DFT results

With DFT (r2SCAN), we obtain for 119Sn Mössbauer spectroscopy of quasi-skutterudite Ca$_3$Rh$_4$Sn$_{13}$ a mean isomer shift against CaSnO3 or SnO2 of 2.22 mm/s.
With DFT (r2SCAN), we obtain for tetragonal barium calcium zirconium oxide (BaCaZr$_2$O$_6$) in P4/mmm, no. 123 a nearest neighbours (Zr–O) of 2.03 Å, a nearest neighbours (Ca–O) of 2.88 Å and a nearest neighbours (Ba–O) of 2.94 Å.
With hybrid DFT (HSE06), we obtain for orthorhombic Ba(H$_2$Se)(SeH)$_2$ in Pmc2$_1$, no. 26 a theoretical least direct gap of 4.04 eV and a theoretical band gap with spin-orbit coupling of 3.95 eV.
With r2SCAN+U, we obtain for NiGeF6 in R-3 a mean Bader charge (Ni) of 1.56 e, a mean Bader charge (Ge) of 2.83 e and a mean Bader charge (F) of -0.73 e.
With r2SCAN with spin–orbit coupling, we obtain for Sr4CaTe5 in I4/mmm a undoped Seebeck coefficient (a, 900 K) of -313 μV/K.
With r2SCAN+rVV10 and r2SCAN, we obtain for orthorhombic cesium copper sulfide (CsCuS$_4$) in P2$_1$2$_1$2$_1$, no. 19 an elastic constant (C44) of 5.7 GPa, an elastic constant (C55) of 11.2 GPa and an elastic constant (C66) of 11.8 GPa.
Calculations on the (010) surface of orthorhombic Fe$_3$Al$_2$ intermetallic in Fdd2, no. 43 (6.1 Å thick) with DFT-PBEsol (remark: doubtful: the cells may differ in a second way, such as a distortion that only some of them made, so their differences needn't come from the stated change) yield a work function of 4.49 eV.
With DFT (r2SCAN), we obtain for the (110) surface of orthorhombic YPdGa$_2$ intermetallic in Cmcm, no. 63 (terminated by 2 Ga over Pd) a tensile surface stress averaged over directions of 0.3 N/m.